Q: What does PET-OMat-S (machine-learned potential) give for La4InGa2 (space group No. 166)?
A: The cell volume (hexagonal axes) is 639.2 Å³, the number of atoms in the cell is 21 and the volume per atom is 30.44 Å³.

Q: What does SevenNet-0+D3(BJ) (machine-learned potential) give for calcium carbonate (CaCO3) (space group No. 62)?
A: The cell volume is 251.0 Å³ and the number of formula units Z is 4.

Q: What does DFT-r2SCAN give for Sr2RuIO6 (space group No. 148)?
A: The cell volume (hexagonal axes) is 1409 Å³, the number of atoms in the cell is 90 and the volume per atom is 15.66 Å³.

Task: estimate the DFT-r2SCAN result for AgCuCl6 (space group No. 148).
Answer: cell volume (hexagonal axes, 24 atoms) 536.6 Å³ and volume per atom 22.36 Å³